DFT results

When the (101) surface of LaScSi [I4/mmm] (ending in Sc over La) is calculated with r²SCAN, the electron work function is 2.9 eV.
When the (111) surface of HfCu4Si2 [P42/mnm] is calculated with r²SCAN, the electron work function is 4.1 eV.
We ran r²SCAN on the (01-17) surface of vanadium nitride V4N [P3_121, no. 152] and found that its electron work function is 4.2 eV.
We ran r²SCAN on hexagonal MnSb (10-11) and found that its electron work function is 4.1 eV.
We ran r²SCAN on the (001) surface of hafnium tantalum carbide HfTaC2 [P4/mmm, no. 123] (terminated by TaC over HfC) and found that its electron work function is 3.6 eV.
We ran r²SCAN on the (10-14) surface of Ti3Nb3Sn2 [R32] and found that its electron work function is 3.9 eV.
We ran r²SCAN on the (210) surface of YPaOs [Pnma] and found that its electron work function is 3.5 eV.
When a (0001)-oriented film of Pt-Au compound Pt2Au (around 14 Å thick, {111} surface in the parent cubic setting, substitutional Pd on the outermost Pt sites) is calculated with r²SCAN, the electron work function is 5.2 eV.
When the (021) surface of La-Pd-Al compound La2Pd2Al [C2/c, no. 15] is calculated with r²SCAN, the electron work function is 3.2 eV.
We ran r²SCAN on the (11-21) surface of titanium ruthenium phosphide TiRuP [P-62m, no. 189] (terminated by 2 P over 2 Ti) and found that its electron work function is 4.2 eV.
When the (11-20) surface of zirconium aluminum nitride Zr2AlN [R-3m, no. 166] (9.6-Å-thick slab) is calculated with LDA, the electron work function is 3.4 eV.
We ran r²SCAN on the (210) surface of titanium nickel phosphide TiNiP [Pnma, no. 62] (spin polarization neglected) and found that its electron work function is 4.3 eV.
When the (0001) surface of Sr-Ag-Al compound SrAg2Al3 [P6/mmm, no. 191] (terminated by SrAg2 over 3 Al) is calculated with r²SCAN, the electron work function is 3.6 eV.
When a (10-10)-oriented film of Sr-Ca-Ag compound Sr2CaAg6 (thickness ≈ 7 Å, indexed as {11-20} in the underlying hexagonal cell, Au substituted for the outermost Ag) is calculated with GAM, the electron work function is 3.5 eV.
We ran r²SCAN+rVV10 on the (132) surface of tin germanide SnGe4 [I4_1/a, no. 88] and found that its electron work function is 4.4 eV.
We ran GGA-PBEsol on Pt3 S2 Se2 Te2 (010) [C2/m, no. 12] (7.7-Å-thick slab) and found that its electron work function is 4.8 eV.
When the (111) surface of Nb-Ru-Pd compound Nb6RuPd [Pm-3, no. 200] (terminated by 3 Nb over Ru) is calculated with r²SCAN, the electron work function is 3.6 eV.
We ran r²SCAN on the (114) surface of V-Tc-Ru compound V6TcRu [I4/mmm, no. 139] and found that its electron work function is 4.7 eV.
We ran r²SCAN on the (10-1) surface of LiY2S3 [C2/m] and found that its electron work function is 2.5 eV.
When B2 N3 Th3 (101) [Cmmm, no. 65] is calculated with r²SCAN+rVV10, the electron work function is 2.3 eV.
When As2 Sc3 Se1 (103) [Immm, no. 71] is calculated with r²SCAN, the electron work function is 3.4 eV.
When the (10-1) surface of silver nickel rhodium fluoride Ag2NiRhF8 [P2/m, no. 10] (terminated by 2 F over 2 F and Ag2NiRh) is calculated with r²SCAN, the electron work function is 7.0 eV.
When the (101) surface of Sc4Ni3Zn [P4/mmm] (ending in 2 Sc over 2 Ni) is calculated with r²SCAN, the electron work function is 2.7 eV.
When the (001) surface of Zr-Ti-Ag compound ZrTiAg [P4/nmm, no. 129] (9.3-Å-thick slab) is calculated with r²SCAN, the electron work function is 4.2 eV.